Q: What does r2SCAN with HSE06 band edges give for Li in an interstitial position (Li_{i}) in BeSeO3·H2O (space group P212121) (in the growth environment that most promotes this defect) (remark: further charges may be stable)?
A: The formation energy with the Fermi level at midgap is 1.82 eV.